Calculated properties

Formula & Space group & Theory & Conventional cell volume [Å³] & Number of atoms in the cell \\
\hline
Al2 Cu1 Ni1 & P4/mmm & PBE & 50.65 & 4 \\